1. TaCo (space group R-3m): LDA (remark: doubtful: it includes the strain energy of another functional's geometry) energy relative to the Pnma structure 520.2 meV/atom